Simulation summary

We ran r²SCAN+U on MgMn2(PO4)2F2 (P-1) and found that its largest on-site spin moment (sphere-integrated) is 3.39 μ_B.
We ran DFT-r2SCAN on Rh6Zn2B (#225) and found that its average Bader charge of Rh is -0.24 e, its average Bader charge of Zn is 0.58 e and its average Bader charge of B is 0.29 e.
When F-43m GaAs(110) on P63/mmc MoSe2(0001) is calculated with r²SCAN+rVV10, the work of separation is 0.260 J m-2, the shortest interatomic distance across the interface is 3.51 Å and the interfacial dipole is -0.0403 eV.
We ran DFT-r2SCAN on MgZrInAl (#47) and found that its magnitude of C_Q(Zr) is 4.62 MHz, its Zr NQR frequency ν_NQR (highest line) is 1.23 MHz, its V_zz at the In nucleus is 12.3 ×10²¹ V/m², its η_Q(In) is 0.70, its magnitude of C_Q(In) is 229 MHz and its In NQR frequency ν_NQR (highest line) is 36.5 MHz.
When LuPuO4 (#166) is calculated with r²SCAN, quasi-harmonic to first order, the direction-averaged linear expansion coefficient α_L(300 K) computed with the r2SCAN functional is 8.8 ×10⁻⁶ K⁻¹, the average linear thermal expansion coefficient from 300 to 1000 K calculated with r2SCAN is 9.9 ×10⁻⁶ K⁻¹, the r2SCAN Grüneisen parameter γ at 300 K is 1.92 and the r2SCAN thermal pressure coefficient at 300 K is 5.19 MPa/K.
When InAlPAs (P3m1) (at 1 GPa) is calculated with DFT-r2SCAN, the lowest zone-center optical phonon frequency (negative if imaginary) is 63.52 cm-1, the average lattice thermal conductivity at 300 K is 37.48 W m⁻¹ K⁻¹, the lattice thermal conductivity κ_⊥ (normal to c) at 300 K is 39.76 W m⁻¹ K⁻¹, the lattice thermal conductivity κ_L along c at 300 K is 32.92 W m⁻¹ K⁻¹ and the direction-averaged lattice contribution to the thermal conductivity at 300 K with every element isotopically pure is 37.57 W m⁻¹ K⁻¹.
When the neutral Rb vacancy (V_Rb) (10-fold site) in Rb5AuO2Po (#123) (36-atom cell) is calculated with vdW-DF-cx, the net μ_spin per cell is 1 μ_B and the maximum local spin moment is 0.117 μ_B.
We ran DFT-r2SCAN on Ba(XeF2)5(AsF6)2 (#69) and found that its ε(0) is 5.7.